Ga7As5Se2Br2 (space group Imm2) by r2SCAN+rVV10 → conventional cell volume (Z = 2) 786.9 Å³, volume per atom 24.59 Å³
CdZn5Se4S2 (space group P31m) by Stillinger-Weber (force field) → conventional cell volume 270.6 Å³, number of formula units Z 1, volume per atom 22.55 Å³
La2NiSn3 (space group Pmm2) by r²SCAN → conventional cell volume 162.8 Å³, number of formula units Z 1
RbO3Br (space group R3m, #160) by LAK → conventional cell volume (hexagonal axes, 15 atoms) 265.8 Å³
KNaB2O4 (space group R3) by r²SCAN → conventional cell volume (hexagonal axes) 906.5 Å³, number of atoms in the cell 72
La3Sn (space group Pm-3m, #221) by r²SCAN → conventional cell volume 128.5 Å³, number of formula units Z 1
CoRh6Ir (space group P4/mmm) by r²SCAN → conventional cell volume 108.2 Å³, number of atoms in the cell 8
In4SbN3 (space group P-43m, #215) by SevenNet-l3i5 (machine-learned potential) → conventional cell volume 160.4 Å³, number of atoms in the cell 8
kyawthuite (bismuth antimonate) by rev-vdW-DF2 → conventional cell volume 318.2 Å³, number of atoms in the cell 24, volume per atom 13.26 Å³
MgHf2B6 (space group P6/mmm) by PBEsol → conventional cell volume 86.79 Å³, number of atoms in the cell 9
Rb2SbSeCl5 (space group I4mm) by r²SCAN → conventional cell volume (18 atoms) 547.1 Å³
Ti5W3In2 (space group Cmmm, #65) by r²SCAN → conventional cell volume (80 atoms) 1367 Å³
Na2ZnGeO4 (space group Pna2_1, #33) by r²SCAN → conventional cell volume 421.8 Å³, number of atoms in the cell 32, volume per atom 13.18 Å³
zincblende CaAs by r²SCAN → conventional cell volume 302.4 Å³, number of atoms in the cell 8, volume per atom 37.81 Å³
BeCd3S2Te2 (space group R3m, #160) by HSEsol → conventional cell volume (hexagonal axes) 625.4 Å³, number of atoms in the cell 24
Ca4Ru2CoIrSn8 (space group Cm, #8) by PBEsol → conventional cell volume (32 atoms) 686.8 Å³
CdIn2GeSb3As (space group Cm, #8) by PET-OMat-S+D3(BJ) (machine-learned potential) → conventional cell volume (16 atoms) 505.2 Å³, volume per atom 31.57 Å³
La2GaAl2Ge (space group Amm2, #38) by r²SCAN → conventional cell volume (12 atoms) 289.7 Å³
Hf2PbAs3 (space group P-4m2, #115) by LDA → conventional cell volume 118.6 Å³, number of atoms in the cell 6
VMoN2 (space group P-6m2, #187) by PBEsol → conventional cell volume 36.57 Å³, number of formula units Z 1
Sc3Zn2Ge (space group P-3m1, #164) by r²SCAN → conventional cell volume (6 atoms) 110.1 Å³, volume per atom 18.35 Å³
CsKPtH2 (space group R3m, #160) by HSE06 → conventional cell volume (hexagonal axes, Z = 3) 441.5 Å³, volume per atom 29.43 Å³
Ga5P4As (space group R3m) by LDA → conventional cell volume (hexagonal axes) 610.8 Å³, number of formula units Z 3
YMnInO5 (space group Cm, #8) by r2SCAN+U → conventional cell volume (64 atoms) 756.5 Å³